Formula; Space group; Theory; Result; lab value
AlInSb₂; I-42d; r2SCAN+rVV10; magnetic moment 0.00 μB per atom; -
Cu₂Ra₃H₈; R-3m; r²SCAN; "field gradient Vzz (Cu) -1.70 ×10²¹ V/m²; field gradient's asymmetry (Cu) 0.00; quadrupole coupling size (Cu) 9.02 MHz; highest NQR line (Cu) 4.51 MHz"; -
defect chalcopyrite Al₂CdTe₄; -; r2SCAN+rVV10; "energy above hull 0.0 meV/atom; cohesive energy 3.25 eV/atom; density 4.97 g/cm³; formation energy with spin-orbit coupling -0.545 eV/atom"; density 5.1 g/cm³ (defect chalcopyrite, structure uncertain)
Cu(111) on VN(110) (rock salt structure); -; r2SCAN+rVV10; "work of separation 2.67 J/m²; work of adhesion (at most twice the metal's surface energy) 2.67 J/m²; contact angle 63.8 degrees; spacing 2.02 Å"; -
NaHgF4; C2/m; r²SCAN; "energy above hull 34 meV/atom; cohesive energy 2.72 eV/atom; density 5.89 g/cm³; formation energy with spin-orbit coupling -1.881 eV/atom"; -
TiCaNa₂O₄; I-42m; r²SCAN; "nearest neighbours (Ti–O) 1.83 Å; nearest neighbours (Ca–O) 2.25 Å; nearest neighbours (Na–O) 2.29 Å"; -
Pt₃Rh₂La; Cmmm; r²SCAN; bulk modulus 192 GPa; -
Sc₃CsF₁₀; Pmma; r²SCAN; electron effective mass 2.20 electron masses; -
ScRhTe; F-43m; HSE06+SOC; "undoped Seebeck coefficient (600 K) 214 μV/K; undoped Seebeck coefficient (900 K) 125 μV/K"; -
ZnRb₂GeSe₄; I-42m; PBEsol; "hole mass (harmonic mean over directions) 0.582 m_e; shear modulus (Hill average) 13.13 GPa; Young's modulus (Hill average) 33.29 GPa; elastic constant C11 40.68 GPa; elastic constant C12 13.47 GPa"; -
Sr₂BaSi₃O₉; P-1; r²SCAN; electron effective mass 0.46 electron masses; -
Rh₂MgLa; P4/mmm; r²SCAN; "states at the Fermi level per eV per atom of its element (La 5d) 0.27; states at the Fermi level per eV per atom of its element (La 4f) 0.022; states at the Fermi level per eV per atom of its element (Rh 4d) 0.28"; -